monoclinic MoNi₂Pd₆ in C2/m, no. 12
functional: r2SCAN meta-GGA
energy above hull: 81 meV/atom
cohesive energy: 4.39 eV/atom
states at Fermi level: 1.03 per eV per atom
unenhanced Sommerfeld coefficient: 21.78 mJ/(mol K²)
density: 11.2 g/cm³

tetragonal InAl₈ in I4/mmm, no. 139
functional: r2SCAN meta-GGA
energy above hull: 87 meV/atom
cohesive energy: 3.37 eV/atom
states at Fermi level: 0.41 per eV per atom
unenhanced Sommerfeld coefficient: 8.82 mJ/(mol K²)
density: 3.59 g/cm³